## Sr3ZrSi2O9 (space group #14)
r2SCAN meta-GGA results
formation enthalpy: -3.4 eV/atom

## Sr2Mg2Ni15 (space group R-3m)
r2SCAN meta-GGA results
formation enthalpy: 0.0 eV/atom

## La8Ag2Au (space group #12)
r2SCAN meta-GGA results
formation enthalpy: -0.3 eV/atom

## Hf4O4TeS3 (space group #25)
r2SCAN+D3(BJ) results
formation enthalpy: -2.7 eV/atom